formula, symmetry, case, theory, surface electron affinity [eV]
YP5 (yttrium phosphide), "P2_1/m, No. 11", "(10-2) face, top layer a half-occupied layer of P, then YP2, from the bulk band edges", r2SCAN, 5.38
Cd2Zn2Te3Se, C2, "(101) surface, ending in Cd2Zn2Te3Se over Cd2Zn2Te3Se, from the bulk band edges", HSE06, 4.00